- MnPo (P4/nmm): r²SCANh theoretical bandgap 2.14 eV
- BaAg2Se2 (P-3m1, trigonal), with the lattice vectors of SrAg2Se2: vdW-DF2 (remark: without LO-TO splitting) highest optical phonon frequency at Γ 152 cm⁻¹
- Zn4SSe2Te (Pmm2, orthorhombic), pressure: 2 GPa: GGA-PBEsol unit cell dimension a 3.980 angstrom, unit-cell edge length b 7.975 angstrom, c 5.588 angstrom, density 5.422 g/cc, average nearest-neighbor distance 2.384 angstrom, minimum first-shell distance around Se 2.419 angstrom
- Ti3O3N2 (Cmc21, orthorhombic): r²SCAN shear modulus μ 89.4 GPa, elastic modulus (E) 233 GPa, Poisson's ratio (μ) 0.30, density 3.97 g/cc, incompressibility K 197 GPa, universal elastic anisotropy (AU) 0.37
- YNiIr2Si2 (Imma): r²SCAN ωp,mid/ωp,max (principal values) 0.92, solar-weighted absorptance of a planar surface 49 %, daylight transmittance at a film thickness of 10 nm 28 %, localized surface plasmon resonance quality factor −ε1/ε2 at 633 nm 0.00, 633 nm reflectivity 53 %, difference in %R between polarizations (λ = 633 nm) 20 points
- Cs2HfGe3O9 (P63/m): r²SCAN theoretical bandgap 4.48 eV
- CuPtF6 (P-31c, trigonal), neutral Cu vacancy, supercell size: 48 atoms: HSE net spin magnetic moment per cell 7 Bohr magnetons, largest on-site spin moment 1.140 Bohr magnetons
- ScInTe3 (Cmc21, orthorhombic): MPB, on r²SCAN with the gap of HSE06 (remark: the shortest wavelength that was tried) minimum wavelength for anomalous GVD in a waveguide 1077 nm
- Bi2(SeO3)2(SeO4) (C2/c, monoclinic), Se vacancy, at (0.13, 0.43, 0.47), Wyckoff 8f: r²SCAN with HSE06 band edges (remark: further charges may be stable) (2+/+) double donor level above the valence band 0.39 eV, (2+/+) double donor level below the conduction band 4.60 eV
- NiAuSn (I4/mmm): HSE wavenumber of the lowest-lying optical phonon at the Brillouin zone centre (negative if imaginary) 60.91 cm⁻¹
- SrMg8Ag4 (I4/mmm, tetragonal): r²SCAN real part of the dielectric function at 633 nm -16, ε″(633 nm) 8.3
- Pmmn RuB2(001) on Pbcn BiVO4(010): r²SCAN+rVV10 with HSE06 band edges (remark: this method failed a lab check: a barrier's change between two metals on one substrate) n-type barrier height 1.03 eV, p-type barrier height 2.52 eV
- ScZr2Rh4Zn (R-3m), +3% biaxial strain in the (11-20) plane: GGA-PBEsol theoretical bandgap 0.00 eV
- YMgPd5As2 (P4/mmm, tetragonal): r²SCAN real part of the dielectric function at 633 nm -8.3, ε″(633 nm) 18
- Pd3PtAu12 (P4/mmm, tetragonal): r²SCAN imaginary dielectric function ε2 (interband only) at 0.5 eV 5.9, imaginary dielectric function ε2 (interband only) at 0.75 eV 5.0, imaginary dielectric function ε2 (interband only) at 1 eV 14, imaginary dielectric function ε2 (interband only) at 1.25 eV 19, imaginary dielectric function ε2 (interband only) at 1.5 eV 18, imaginary dielectric function ε2 (interband only) at 2 eV 13
- ordered AlAs0.5P0.5(112) (P-4m2, tetragonal): r²SCAN γ_surf 0.94 J/m^2
- SrH2PbO2Cl2 (Cm, monoclinic): LAK (remark: doubtful: it includes the strain energy of another functional's geometry) ΔHf -1.92 eV per atom
- CaRuPF (P4/nmm, tetragonal): r²SCAN volume 15.8 Å³ per atom
- Cr3O4 (I41/amd, tetragonal): derived from harmonic phonons (r²SCAN+U, with PBEsol+U's Born charges) r2SCAN+U lattice heat capacity per unit volume at 298 K in the harmonic approximation 2.94 MJ/(m³·K)
- Sr2NiZn2P3 (P63/mmc), Cu substituting for Zn, 1 in 12: PET-OMat-S (machine-learned potential) substitution energy E_sub 0.68 eV
- In2Ga2NSb3 (P3m1, trigonal), shear strain of +2.4% between the [11-20] and [0001] directions: PET-MAD-S 1.6 (machine-learned potential) wavenumber of the lowest-lying optical phonon at the Brillouin zone centre (negative if imaginary) 31.74 cm⁻¹
- bcc Ta(111) contact on cubic ZnSe(111)A, fit 2: r²SCAN+rVV10 with HSE06 band edges (remark: this method failed a lab check: a barrier's change between two metals on one substrate) n-type barrier height 0.260 eV, p-type barrier height 2.08 eV
- cubic ScB12(111) deposited on orthorhombic RuB2(100): r²SCAN+rVV10 separation work 4.34 J/m^2, shortest nearest-neighbour distance across the interface 1.77 angstrom, Φ(ScB12) − Φ(RuB2) 0.68 eV
- Ti3TaIn2 (P4/mmm), at 10 GPa: LDA (VWN) density of states N(E) averaged over approximately EF ± 0.2 eV 0.682 states/eV per atom